Compound & Space group & Theory & Absorptive part ε2 of the interband dielectric function averaged from 800 to 2500 nm \\
\hline
Sc₄In₂CN & #164 & r2SCAN & 22 \\
MgNiAs & #166 & r2SCAN & 12 \\